Simulation summary

Task: estimate the r2SCAN result for Sn8RhY4 in Pmm2, orthorhombic.
Answer: energy above hull 34 meV/atom, cohesive energy 4.34 eV/atom, states at Fermi level 0.42 per eV per atom, unenhanced Sommerfeld coefficient 13.0 mJ/(mol K²), density 7.07 g/cm³ and formation energy with spin-orbit coupling -0.645 eV/atom

Task: estimate the PBEsol+DMFT at 600 K with a fixed double counting, paramagnetic result for Cr2GaC in P63/mmc (double counting: fixed, bands: pbesol, kelvin: 600).
Answer: paramagnet's gap by DMFT 0.0 eV, mass enhancement by DMFT 1.60, electronic heat capacity coefficient γ by DMFT, per formula unit 15.3 mJ/(mol K²), paramagnet's largest lasting local moment along one axis by DMFT 0.70 μB and largest instantaneous local moment along one axis by DMFT 2.08 μB
Experimentally, Cr2GaC (Cr2AlC type, P63/mmc) has a band gap of 0 eV (a metal, no gap) and a Sommerfeld coefficient of 20.248 mJ/(mol K²) (specific heat).

Task: estimate the PBEsol+DMFT result for L21 GaNi2Hf.
Answer: electronic heat capacity coefficient γ 8.388 mJ/(mol K²)

Task: estimate the r2SCAN result for Ir2BaO6 in P-31m, trigonal.
Answer: isochoric heat capacity (50 K) 40.5 J/(mol K), isochoric heat capacity (100 K) 79.2 J/(mol K), isochoric heat capacity (200 K) 137.7 J/(mol K), isochoric heat capacity (298 K) 171.9 J/(mol K), isochoric heat capacity (600 K) 208.8 J/(mol K) and isochoric heat capacity (1000 K) 218.7 J/(mol K)

Task: estimate the r2SCAN result for Zr2C in P-3m1, trigonal.
Answer: energy above hull 45 meV/atom, cohesive energy 7.03 eV/atom, states at Fermi level 0.50 per eV per atom, unenhanced Sommerfeld coefficient 3.51 mJ/(mol K²) and density 6.18 g/cm³

Q: What does PBEsol+DMFT give for TiN (shear strain of +1.2% between the [001] and [110] directions)?
A: The electronic heat capacity coefficient γ is 2.326 mJ/(mol K²).
In experiments on unstrained TiN (B1, Fm-3m), the Sommerfeld coefficient is 3.3 mJ/(mol K²) (low-temperature specific heat).

Task: estimate the PBEsol+DMFT result for the (10-11) face of Co2Sb3 in R-3c, rhombohedral (5.2 Å thick layer).
Answer: electronic heat capacity coefficient γ 29.080 mJ/(mol K²)

Q: What does r²SCAN+rVV10 give for LaI3 in Cmcm, orthorhombic?
A: The isochoric heat capacity (50 K) is 62.0 J/(mol K), the isochoric heat capacity (100 K) is 86.8 J/(mol K), the isochoric heat capacity (200 K) is 96.4 J/(mol K), the isochoric heat capacity (298 K) is 98.0 J/(mol K), the isochoric heat capacity (600 K) is 99.2 J/(mol K) and the isochoric heat capacity (1000 K) is 99.6 J/(mol K).
In the lab, it shows a heat capacity of 99.17 J/(mol K) (298 K).

Q: What does r2SCAN give for Ir4RuMn in Pmmm, orthorhombic?
A: The energy above hull is 52 meV/atom, the cohesive energy is 6.47 eV/atom, the states at Fermi level is 0.89 per eV per atom, the unenhanced Sommerfeld coefficient is 12.66 mJ/(mol K²), the density is 18.41 g/cm³ and the formation energy with spin-orbit coupling is -0.143 eV/atom.

Task: estimate the PBEsol+DMFT result for WCrB2 in I41md, tetragonal.
Answer: electronic heat capacity coefficient γ 5.488 mJ/(mol K²)

Q: What does PBEsol+DMFT give for CoMo5W2 in Pmmm, orthorhombic?
A: The electronic heat capacity coefficient γ is 45.176 mJ/(mol K²).

Q: What does r2SCAN give for Cs2HgF4 in I4/mmm?
A: The vibrational entropy (50 K) is 61.6 J/(mol K), the vibrational entropy (100 K) is 137.9 J/(mol K), the vibrational entropy (200 K) is 238.7 J/(mol K), the vibrational entropy (298 K) is 303.1 J/(mol K), the vibrational entropy (600 K) is 422.1 J/(mol K) and the vibrational entropy (1000 K) is 510.3 J/(mol K).

Task: estimate the PBEsol+DMFT result for MoTaCN in R3m, rhombohedral.
Answer: electronic heat capacity coefficient γ 3.728 mJ/(mol K²)

Q: What does r²SCAN+rVV10 give for La3Sb2S in Fddd?
A: The energy above hull is 32 meV/atom, the cohesive energy is 5.36 eV/atom, the states at Fermi level is 0.34 per eV per atom, the unenhanced Sommerfeld coefficient is 4.80 mJ/(mol K²), the density is 6.08 g/cm³ and the formation energy with spin-orbit coupling is -1.806 eV/atom.

Q: What does PBEsol+DMFT give for Pd2Tl3 in P-3m1 (-0.8% biaxial strain in the (10-10) plane)?
A: The electronic heat capacity coefficient γ is 3.270 mJ/(mol K²).

Q: What does self-consistent phonons (a learned potential corrected by r²SCAN, on DFT's structure as the potential relaxed it when warm) give for La3Si6N11 in P4bm, tetragonal (temperature: 300)?
A: The vibrational free energy at 300 K by SCPH in a potential corrected to r2SCAN is 74.9 meV per atom, the vibrational entropy at 300 K by SCPH in a potential corrected to r2SCAN is 282 J/(mol K), the temperature from which it is stable by SCPH in a potential corrected to r2SCAN is 0.0 K and the anharmonicity σ, without zero-point motion, at 300 K by SCPH in a potential corrected to r2SCAN is 0.14.